MS2 run on ytterbium chloride YbCl2 (space group Pbca) finished: conventional cell volume = 588.5 Å³, number of atoms in the cell = 24, volume per atom = 24.52 Å³
EAM (force field) run on WMoPt4 (space group P4/mmm) finished: cell volume = 93.49 Å³, number of formula units Z = 1, volume per atom = 15.58 Å³
r2SCAN meta-GGA run on rubidium gadolinium dysprosium oxide Rb2GdDyO4 (space group P-3m1) finished: unit cell volume = 138.7 Å³, number of atoms in the cell = 8, volume per atom = 17.34 Å³
r2SCAN+rVV10 run on C26KS14Ti7 (space group P3) finished: unit cell volume (Z = 1) = 770.9 Å³, volume per atom = 16.06 Å³
MEAM (force field) run on Mn-Fe-Co compound Mn3Fe8Co (space group R32) finished: unit cell volume (hexagonal axes) = 428.5 Å³, number of atoms in the cell = 36
MACE-MPA-0 (machine-learned potential) run on antifluorite Cl6K2Pt finished: cell volume = 1023 Å³, number of atoms in the cell = 36, volume per atom = 28.42 Å³
r2SCAN meta-GGA run on As2Ca6NS (space group P2_1/c) finished: unit cell volume (20 atoms) = 486.4 Å³, volume per atom = 24.32 Å³
r2SCAN meta-GGA run on strontium nickel oxide Sr14Ni7O27 (space group Immm) finished: volume of the unit cell (96 atoms) = 1241 Å³
AM05 run on I2Na4O (space group I4/mmm) finished: cell volume V (14 atoms) = 355.0 Å³
r2SCAN meta-GGA run on hafnium zirconium tungsten nitride Hf2ZrW2N5 (space group Imm2) finished: unit cell volume = 221.0 Å³, number of atoms in the cell = 20
GAM run on La-Pd-Rh compound La2PdRh (space group Pm) (remark: doubtful: it relaxed to a cell whose proportions differ from the given one's by over 8%) finished: unit-cell volume = 104.2 Å³, number of atoms in the cell = 4, volume per atom = 26.05 Å³
PET-OMat-S (machine-learned potential) run on Pb4HgS3Se2 (space group I4mm) finished: unit cell volume = 546.6 Å³, number of formula units Z = 2